r2SCAN meta-GGA gives In4Pd10Mn5Sb (space group R-3m) a magnetisation of 0.79 T and a spin polarisation at Fermi level of -16 %.
HSE06 hybrid DFT predicts that O vacancy in amorphous Y2O3 (remark: this method missed its lab check; a learned potential made the glass) has a standard deviation over sites of the vertical level above valence band (charge +1 to +2) of 0.42 eV.
r2SCAN+rVV10 predicts that Ga2SBr2 (space group P21/m) has a volume of 29.2 Å³/atom.
r2SCAN+rVV10 predicts that C15H7NO3 (space group P2_1) has a formation energy of -0.18 eV/atom.
r2SCAN meta-GGA gives Al8Zn3Mg3 (space group Immm) a unscreened plasma energy of free electrons of 6.48 eV, a least unscreened plasma energy over polarisations of 5.81 eV, a lowest plasmon of 14.01 eV, a plasmonic quality −ε1/ε2 at 633 nm of 0.79, a sunlight absorbed by an opaque piece of 20 % and a daylight through a 10 nm film of 8 %.
r2SCAN+SOC predicts that positive charge carriers (holes) in lithium metatantalate (space group Cmcm) has a Seebeck coefficient at 300 K (doping 1e+18 per cm³) of 671 μV/K, a Seebeck coefficient at 300 K (doping 1e+19 per cm³) of 473 μV/K, a Seebeck coefficient at 300 K (doping 1e+20 per cm³) of 277 μV/K and a Seebeck coefficient at 300 K (doping 1e+21 per cm³) of 109 μV/K.
r2SCAN meta-GGA gives SnAu6Pd5 (space group Immm) a states at the Fermi level per eV per atom of its element (Pd 4d) of 0.31, a states at the Fermi level per eV per atom of its element (Au 5d) of 0.14, a states at the Fermi level per eV per atom of its element (Sn 5s) of 0.13 and a states at the Fermi level per eV per atom of its element (Sn 5p) of 0.43.
r2SCAN+rVV10 with HSE06 band edges predicts that a vacant S site in cesium tetrathioarsenate (space group Pnma) (site 4c at 0.21 0.25 0.75, in the growth that favours it most) (remark: further charges may be stable; From another starting structure this defect rearranged the whole cell, so a lower form exists, its energies are upper limits, and its levels may be wrong) has a formation energy with Fermi level at valence band top (charge +2) of -0.98 eV, a formation energy with Fermi level at valence band top (charge +1) of -0.80 eV and a formation energy with Fermi level at valence band top (charge 0) of 0.18 eV.
r2SCAN+U predicts that V2ZrScO6 (space group P1) has a mean phonon frequency (Sc) of 277 cm-1, a mean phonon frequency (Zr) of 212 cm-1, a mean phonon frequency (V) of 276 cm-1 and a mean phonon frequency (O) of 434 cm-1.
r2SCAN meta-GGA gives MnCr3As4 (space group P2/m) a nearest neighbours (Cr–As) of 2.57 Å and a nearest neighbours (Mn–As) of 2.59 Å.
r2SCAN+rVV10 predicts that Cr3Si(100) [Pm-3n]/VNi3(001) [I4/mmm] has a work of separation of 4.95 J/m², a shortest distance across of 2.23 Å and a contact potential of 0.01 eV.
r2SCAN meta-GGA gives Y5Ru4Zn (space group P4/mmm) a bulk modulus of 99 GPa.
r2SCAN+rVV10 predicts that Hg3SbAsS3 (space group P21/c) has a field gradient Vzz (Sb) of -24.5 ×10²¹ V/m², a field gradient's asymmetry (Sb) of 0.22, a quadrupole coupling size (Sb) of 322 MHz, a highest NQR line (Sb) of 95.6 MHz, a field gradient Vzz (As) of -6.97 ×10²¹ V/m² and a field gradient's asymmetry (As) of 0.47.
r2SCAN+rVV10 and r2SCAN gives MgGeF4 (space group C2) a strongest infrared line of 435 cm-1, a strongest infrared line's intensity of 323 km/mol, a total infrared intensity of 1708 km/mol and a highest polar longitudinal frequency of 634 cm-1.
r2SCAN+U+rVV10 predicts that vanadium oxymonochloride (space group Pmmn) (at 600 K) has a lattice thermal conductivity within one 100 nm grain (a) of 7.3 W/(m K), a lattice thermal conductivity within one 100 nm grain (b) of 6.6 W/(m K) and a lattice thermal conductivity within one 100 nm grain (c) of 0.53 W/(m K).
r2SCAN+rVV10 gives the (001) surface of HfHO (space group P-4m2) a surface energy of 1.86 J/m2.
TM gives Rh2Pd (space group I4/mmm) a volume of 14.1 Å³/atom.
r2SCAN meta-GGA predicts that Ga5Ni (space group I4/mcm) has an absorption of a small sphere in water (400 to 700 nm) of 6.9 μm²/μm³ and an absorption of a small sphere in water (700 to 1350 nm) of 2.1 μm²/μm³.
r2SCAN meta-GGA gives Zn9Ni2Sc3 (space group Immm) a resistivity times mean free path along worst axis of 15.8 ×10⁻¹⁶ Ω m².
r2SCAN meta-GGA gives CuZr (space group Pnma) a states at the Fermi level per eV per atom of its element (Zr 4d) of 0.83 and a states at the Fermi level per eV per atom of its element (Cu 3d) of 0.12.
r2SCAN+rVV10 predicts that GeTaTe4 (space group Cmc2_1) has a field gradient Vzz (Ge) of -10.7 ×10²¹ V/m², a field gradient's asymmetry (Ge) of 0.47, a quadrupole coupling size (Ge) of 50.9 MHz, a highest NQR line (Ge) of 8.33 MHz, a field gradient Vzz (Ta) of -8.66 ×10²¹ V/m² and a field gradient's asymmetry (Ta) of 0.05.
r2SCAN meta-GGA gives In9Ir2Ba (0001) (space group P6/mmm) (half a layer of In termination above BaIr2In3) an outer atoms move out from slab middle (In) of -0.49 Å.
r2SCAN meta-GGA predicts that InZnMg14 (space group P4/mmm) has a phonon energy below which half of the resistivity at 77 K lies of 10 meV.
r2SCAN with HSE06 band edges predicts that a Sn atom occupying a Bi lattice site in Bi2GeO5 (space group Cmc2_1) has a zero phonon line (hole capture at charge -1) of 2.21 eV, a relaxation energy (hole capture at charge -1) of 1.11 eV, a mean phonon energy (hole capture at charge -1) of 42 meV, a lower bound on the Huang Rhys factor (hole capture at charge -1) of 26.5, a classical barrier to nonradiative capture (hole capture at charge -1) of 0.27 eV and an emission peak if radiative (hole capture at charge -1) of 1.10 eV.
PET-MAD-S 1.6 (machine-learned potential) gives RuHfTe (space group F-43m) a lowest optical phonon at the zone centre (negative if imaginary) of 162.1 cm⁻¹.
r2SCAN meta-GGA gives SiO2–Na2O–ZnO glass (86.5 mol% SiO2, 8.1 mol% Na2O, 5.4 mol% ZnO) (remark: a learned potential made the glass) a static dielectric constant of 5.031.
HSE06 hybrid DFT gives Sn3SiGe4 (space group Pmm2) (at 6 GPa) (remark: doubtful) a calculated smallest direct gap of 0.330 eV.
r2SCAN+rVV10 predicts that Li2O(111) [Fm-3m]/MgO2H2(0001) [P-3m1] has a work of separation of 0.82 J/m², a shortest distance across of 1.66 Å and an interface dipole of 0.32 eV.
r2SCAN+rVV10 gives YH2Br (space group P-3m1) a volume of 15.6 Å³/atom.
r2SCAN with HSE06 band edges predicts that a Ba interstitial in Al4BaS7 (space group Pmn2_1) (remark: further charges may be stable) has an emission width at 300 K (hole capture at charge +1) of 0.32 eV.
HSE06 hybrid DFT gives Nb7Ta3 (space group C2/m) a calculated band gap of 0.00 eV.
r2SCAN+rVV10 gives β-tellurium(IV) oxide (001) (space group Pbca) (Te termination above 2 O) a surface energy of 0.37 J/m2.